{"compound": "cubic InZnAuLa", "space_group": "F-43m, No. 216", "method": "DFT (r2SCAN)", "Re εr at 633 nm wavelength": -13, "imaginary dielectric function ε2(633 nm)": 13}
{"compound": "LaI2", "space_group": "I4/mmm", "method": "r2SCAN+rVV10", "Re εr at 633 nm wavelength": 2.8, "imaginary dielectric function ε2(633 nm)": 2.0}
{"compound": "orthorhombic Zn3Zr3Sc2", "space_group": "Immm, No. 71", "method": "DFT (r2SCAN)", "Re εr at 633 nm wavelength": 4.5, "imaginary dielectric function ε2(633 nm)": 24}
{"compound": "monoclinic Y4CTeSe2", "space_group": "P2/m, No. 10", "method": "DFT (r2SCAN)", "Re εr at 633 nm wavelength": 5.9, "imaginary dielectric function ε2(633 nm)": 5.0}
{"compound": "hexagonal AlIn2Zr6", "space_group": "P-62m, No. 189", "method": "DFT (r2SCAN)", "Re εr at 633 nm wavelength": -3.3, "imaginary dielectric function ε2(633 nm)": 18}
{"compound": "orthorhombic Al7Ni5La", "space_group": "Imm2, No. 44", "method": "DFT (r2SCAN)", "Re εr at 633 nm wavelength": -0.07, "imaginary dielectric function ε2(633 nm)": 17}
{"compound": "rhombohedral SnAs2Po4", "space_group": "R-3m, No. 166", "method": "r2SCAN+rVV10", "Re εr at 633 nm wavelength": -42, "imaginary dielectric function ε2(633 nm)": 24}
{"compound": "orthorhombic SnAu6Mg5", "space_group": "Cmmm, No. 65", "method": "DFT (r2SCAN)", "Re εr at 633 nm wavelength": -27, "imaginary dielectric function ε2(633 nm)": 18}
{"compound": "Sr2YIn3", "space_group": "Cmmm", "method": "DFT (r2SCAN)", "Re εr at 633 nm wavelength": -6.0, "imaginary dielectric function ε2(633 nm)": 22}
{"compound": "trigonal GaAg2Y3", "space_group": "P-3m1, No. 164", "method": "DFT (r2SCAN)", "Re εr at 633 nm wavelength": -0.23, "imaginary dielectric function ε2(633 nm)": 13}
{"compound": "hexagonal GaRhMg", "space_group": "P-6m2, No. 187", "method": "DFT (r2SCAN)", "Re εr at 633 nm wavelength": -0.56, "imaginary dielectric function ε2(633 nm)": 17}
{"compound": "trigonal Ga2Pd2YLa", "space_group": "P-3m1, No. 164", "method": "DFT (r2SCAN)", "Re εr at 633 nm wavelength": -4.5, "imaginary dielectric function ε2(633 nm)": 9.5}
{"compound": "monoclinic In3Rh7", "space_group": "C2/m, No. 12", "method": "DFT (r2SCAN)", "Re εr at 633 nm wavelength": -12, "imaginary dielectric function ε2(633 nm)": 24}
{"compound": "monoclinic Ca2N2Br", "space_group": "C2/c, No. 15", "method": "DFT (r2SCAN)", "Re εr at 633 nm wavelength": 3.1, "imaginary dielectric function ε2(633 nm)": 0.09}
{"compound": "Sc6NiRh", "space_group": "I4/mmm", "method": "DFT (r2SCAN)", "Re εr at 633 nm wavelength": -1.4, "imaginary dielectric function ε2(633 nm)": 11}
{"compound": "orthorhombic Ag6ZrMg5", "space_group": "Immm, No. 71", "method": "DFT (r2SCAN)", "Re εr at 633 nm wavelength": -15, "imaginary dielectric function ε2(633 nm)": 18}
{"compound": "orthorhombic ZnCu2", "space_group": "Cmmm, No. 65", "method": "DFT (r2SCAN)", "Re εr at 633 nm wavelength": -16, "imaginary dielectric function ε2(633 nm)": 2.6}
{"compound": "tetragonal CuPd9Zr2", "space_group": "P4/mmm, No. 123", "method": "DFT (r2SCAN)", "Re εr at 633 nm wavelength": 18, "imaginary dielectric function ε2(633 nm)": 35}
{"compound": "tetragonal AlYLa2C", "space_group": "P4/mmm, No. 123", "method": "DFT (r2SCAN)", "Re εr at 633 nm wavelength": 3.8, "imaginary dielectric function ε2(633 nm)": 20}
{"compound": "rhombohedral Sn2In3AuS8", "space_group": "R3m, No. 160", "method": "DFT (r2SCAN)", "Re εr at 633 nm wavelength": 8.9, "imaginary dielectric function ε2(633 nm)": 4.8}
{"compound": "Nb3Au", "space_group": "P4/mmm", "method": "DFT (r2SCAN)", "Re εr at 633 nm wavelength": -2.5, "imaginary dielectric function ε2(633 nm)": 24}
{"compound": "tetragonal Sn2Cu4MgSc", "space_group": "P4/mmm, No. 123", "method": "DFT (r2SCAN)", "Re εr at 633 nm wavelength": -3.9, "imaginary dielectric function ε2(633 nm)": 29}
{"compound": "Sc3Ru3Sn2Si", "space_group": "P-62m", "method": "DFT (r2SCAN)", "Re εr at 633 nm wavelength": 6.4, "imaginary dielectric function ε2(633 nm)": 19}
{"compound": "hexagonal Cu2Mg3Ca", "space_group": "P6/mmm, No. 191", "method": "DFT (r2SCAN)", "Re εr at 633 nm wavelength": -17, "imaginary dielectric function ε2(633 nm)": 8.4}